1. TiV2Ir in F-43m: DFT-r2SCAN E_above_hull 49 meV atom⁻¹, cohesive energy of the solid 5.85 eV/atom, density of states at the Fermi energy 0.55 per eV per atom, unenhanced Sommerfeld coefficient γ 5.20 mJ/(mol K²), crystallographic density Dx 10.04 g/cm3, formation energy with SOC -0.572 eV/atom
2. PtAu2Sb6 in P-31m: r2SCAN+rVV10 E_above_hull 112 meV atom⁻¹, cohesive energy of the solid 3.49 eV/atom, density of states at the Fermi energy 0.39 per eV per atom, unenhanced Sommerfeld coefficient γ 8.28 mJ/(mol K²), crystallographic density Dx 9.58 g/cm3, formation energy with SOC -0.102 eV/atom
3. NaCu3Ru4O12 in Im-3: DFT-r2SCAN E_above_hull 0.0 meV atom⁻¹, cohesive energy of the solid 4.73 eV/atom, density of states at the Fermi energy 0.25 per eV per atom, unenhanced Sommerfeld coefficient γ 12.0 mJ/(mol K²), crystallographic density Dx 6.69 g/cm3
4. Ta5Nb4Rh in P4/mmm: DFT-r2SCAN E_above_hull 54 meV atom⁻¹, cohesive energy of the solid 7.21 eV/atom, density of states at the Fermi energy 1.09 per eV per atom, unenhanced Sommerfeld coefficient γ 25.6 mJ/(mol K²), crystallographic density Dx 13.04 g/cm3, formation energy with SOC -0.116 eV/atom
5. Gd2V2O7 in Fd-3m: DFT-r2SCAN E_above_hull 72 meV atom⁻¹, cohesive energy of the solid 6.57 eV/atom, density of states at the Fermi energy 0.12 per eV per atom, unenhanced Sommerfeld coefficient γ 3.2 mJ/(mol K²), crystallographic density Dx 6.85 g/cm3
6. Ta2PdTe5 in Cmcm: r2SCAN+rVV10 E_above_hull 5 meV atom⁻¹, cohesive energy of the solid 4.63 eV/atom, density of states at the Fermi energy 0.13 per eV per atom, unenhanced Sommerfeld coefficient γ 2.48 mJ/(mol K²), crystallographic density Dx 8.31 g/cm3, formation energy with SOC -0.422 eV/atom
7. Na3Tl3IrO8 in R-3m: DFT-r2SCAN E_above_hull 8 meV atom⁻¹, cohesive energy of the solid 3.78 eV/atom, density of states at the Fermi energy 0.25 per eV per atom, unenhanced Sommerfeld coefficient γ 9.0 mJ/(mol K²), crystallographic density Dx 7.89 g/cm3, formation energy with SOC -1.149 eV/atom
8. Hf4C2BiSe in P-6m2: DFT-r2SCAN E_above_hull 14 meV atom⁻¹, cohesive energy of the solid 6.67 eV/atom, density of states at the Fermi energy 0.28 per eV per atom, unenhanced Sommerfeld coefficient γ 5.20 mJ/(mol K²), crystallographic density Dx 12.53 g/cm3, formation energy with SOC -0.975 eV/atom
9. PtAu2Zn3 in C2/c: DFT-r2SCAN E_above_hull 50 meV atom⁻¹, cohesive energy of the solid 3.14 eV/atom, density of states at the Fermi energy 0.29 per eV per atom, unenhanced Sommerfeld coefficient γ 4.08 mJ/(mol K²), crystallographic density Dx 14.23 g/cm3, formation energy with SOC -0.313 eV/atom
10. ScCu2Si3 in C2/m: DFT-r2SCAN E_above_hull 89 meV atom⁻¹, cohesive energy of the solid 4.65 eV/atom, density of states at the Fermi energy 0.22 per eV per atom, unenhanced Sommerfeld coefficient γ 3.12 mJ/(mol K²), crystallographic density Dx 4.77 g/cm3
11. Sc2Co2Si2C in C2/m: DFT-r2SCAN E_above_hull 30 meV atom⁻¹, cohesive energy of the solid 5.58 eV/atom, density of states at the Fermi energy 0.56 per eV per atom, unenhanced Sommerfeld coefficient γ 9.17 mJ/(mol K²), crystallographic density Dx 4.86 g/cm3
12. VPd2Cu in I4/mmm: DFT-r2SCAN E_above_hull 0.0 meV atom⁻¹, cohesive energy of the solid 4.43 eV/atom, density of states at the Fermi energy 0.51 per eV per atom, unenhanced Sommerfeld coefficient γ 4.76 mJ/(mol K²), crystallographic density Dx 9.87 g/cm3
13. Zn5In in Cmmm: DFT-r2SCAN E_above_hull 94 meV atom⁻¹, cohesive energy of the solid 1.54 eV/atom, density of states at the Fermi energy 0.30 per eV per atom, unenhanced Sommerfeld coefficient γ 4.32 mJ/(mol K²), crystallographic density Dx 7.52 g/cm3
14. PdGa6Ge2 in P-62m: DFT-r2SCAN E_above_hull 147 meV atom⁻¹, cohesive energy of the solid 3.22 eV/atom, density of states at the Fermi energy 0.37 per eV per atom, unenhanced Sommerfeld coefficient γ 7.92 mJ/(mol K²), crystallographic density Dx 6.98 g/cm3
15. La2Pd3Zn4Al in P-4m2: DFT-r2SCAN E_above_hull 58 meV atom⁻¹, cohesive energy of the solid 3.59 eV/atom, density of states at the Fermi energy 0.52 per eV per atom, unenhanced Sommerfeld coefficient γ 12.2 mJ/(mol K²), crystallographic density Dx 7.57 g/cm3
16. Pd13In2 in P-1: DFT-r2SCAN E_above_hull 19 meV atom⁻¹, cohesive energy of the solid 4.13 eV/atom, density of states at the Fermi energy 1.14 per eV per atom, unenhanced Sommerfeld coefficient γ 40.2 mJ/(mol K²), crystallographic density Dx 11.53 g/cm3
17. PdPt2Ga2 in R-3m: DFT-r2SCAN E_above_hull 58 meV atom⁻¹, cohesive energy of the solid 4.84 eV/atom, density of states at the Fermi energy 0.20 per eV per atom, unenhanced Sommerfeld coefficient γ 2.35 mJ/(mol K²), crystallographic density Dx 14.15 g/cm3, formation energy with SOC -0.580 eV/atom
18. Sc5Hf2Zr4 in C2/m: DFT-r2SCAN E_above_hull 76 meV atom⁻¹, cohesive energy of the solid 5.00 eV/atom, density of states at the Fermi energy 1.22 per eV per atom, unenhanced Sommerfeld coefficient γ 31.6 mJ/(mol K²), crystallographic density Dx 6.10 g/cm3, formation energy with SOC 0.058 eV/atom
19. NdRh3Si2 in P6/mmm: DFT-r2SCAN E_above_hull 42 meV atom⁻¹, density of states at the Fermi energy 0.24 per eV per atom, unenhanced Sommerfeld coefficient γ 3.42 mJ/(mol K²), crystallographic density Dx 8.65 g/cm3
20. TmRe2 in P6_3/mmc: DFT-r2SCAN (remark: 4f levels left out) E_above_hull 0.0 meV atom⁻¹, density of states at the Fermi energy 0.69 per eV per atom, unenhanced Sommerfeld coefficient γ 4.89 mJ/(mol K²), crystallographic density Dx 16.56 g/cm3, formation energy with SOC -0.352 eV/atom
21. Sc7Fe2Te2 in Imm2: DFT-r2SCAN E_above_hull 61 meV atom⁻¹, cohesive energy of the solid 4.32 eV/atom, density of states at the Fermi energy 0.42 per eV per atom, unenhanced Sommerfeld coefficient γ 11.0 mJ/(mol K²), crystallographic density Dx 4.70 g/cm3, formation energy with SOC -0.492 eV/atom
22. CaZn2Sn2 in P4/nmm: DFT-r2SCAN E_above_hull 60 meV atom⁻¹, cohesive energy of the solid 2.62 eV/atom, density of states at the Fermi energy 0.20 per eV per atom, unenhanced Sommerfeld coefficient γ 2.30 mJ/(mol K²), crystallographic density Dx 5.81 g/cm3, formation energy with SOC -0.310 eV/atom
23. WFe5Al4 in P4/mmm: DFT-r2SCAN E_above_hull 83 meV atom⁻¹, cohesive energy of the solid 4.70 eV/atom, density of states at the Fermi energy 0.52 per eV per atom, unenhanced Sommerfeld coefficient γ 12.2 mJ/(mol K²), crystallographic density Dx 7.48 g/cm3, formation energy with SOC -0.130 eV/atom
24. La2Rh5C3 in P4/mbm: DFT-r2SCAN E_above_hull 0.0 meV atom⁻¹, cohesive energy of the solid 6.24 eV/atom, density of states at the Fermi energy 0.59 per eV per atom, unenhanced Sommerfeld coefficient γ 13.9 mJ/(mol K²), crystallographic density Dx 8.64 g/cm3